Ba2NiUO6 (Fm-3m) by r²SCAN+U, at 300 K with vibrations → volume at 300 K with vibrations by r2SCAN+U 14.75 Å³ per atom